compound	symmetry	method	d ln M/d ln V	bulk modulus [GPa]
Sc6PTe5	C2/m, #12	r²SCAN	6.35	63.8
MnSiON	Pca21, #29	r²SCAN	0.62	77.3
AuVS2	P63/mmc	r²SCAN	8.05	67.1
pyrochlore Ca2Ir2O7	-	r²SCAN	1.15	178
HfTaMn2	P4/mmm, #123	r²SCAN	4.73	201
La2CoSn4	Amm2, #38	r²SCAN	2.65	56.6
YMgCo	Cmcm	r²SCAN	0.75	53.0
Sc8FeGa3	P63mc, #186	r²SCAN	3.54	69.9